DFT results

compound & symmetry & method & result & measured \\
\hline
thenardite (Na₂SO₄) & - & r2SCAN meta-GGA & calculated smallest valence-to-conduction band separation at the same k-point 5.97 eV & - \\
scandium aluminum oxide (Sc₃AlO₆) & Pna2₁ & HSE06 hybrid DFT & calculated smallest valence-to-conduction band separation at the same k-point 6.21 eV; mass per unit volume 3.71 g/cm^3; ΔE vs. competing phases 46 meV per atom & - \\
RbFeSiO₄ & Cm & GGA-PBE & calculated smallest valence-to-conduction band separation at the same k-point 1.89 eV & - \\
potassium indium bromide (K₂InBr₃) & Immm & HSE06 hybrid DFT & calculated smallest valence-to-conduction band separation at the same k-point 3.66 eV & - \\
Ba2MgF6 & P63mc & HSE06 hybrid DFT & calculated smallest valence-to-conduction band separation at the same k-point 9.16 eV & - \\
24R-SiC & R3m & HSE06 hybrid DFT & calculated smallest valence-to-conduction band separation at the same k-point 3.81 eV & SiC (3C, F-43m): smallest direct gap = 6.0 eV (298 K) \\
CaPbCl4 & I41/amd & r2SCAN+rVV10 & calculated smallest valence-to-conduction band separation at the same k-point 4.69 eV & - \\
Tl2AgAsS4 & I-42m & HSE06 hybrid DFT & calculated smallest valence-to-conduction band separation at the same k-point 1.63 eV & - \\
Hf₂Br₆Cl & C2/m & HSE06 hybrid DFT & calculated smallest valence-to-conduction band separation at the same k-point 1.30 eV & - \\
rubidium gold telluride (RbAuTe) & Pmma & HSE06 hybrid DFT & calculated smallest valence-to-conduction band separation at the same k-point 1.97 eV & - \\
B-Nb₂O₅ & C2/c & HSE06 hybrid DFT & calculated smallest valence-to-conduction band separation at the same k-point 4.22 eV & Nb2O5 (orthorhombic, Pbam): band gap = 3.5 eV \\
rubidium zinc gallium arsenide (RbZnGaAs₂) & I4̄m2 & HSE06 hybrid DFT & calculated smallest valence-to-conduction band separation at the same k-point 0.22 eV & - \\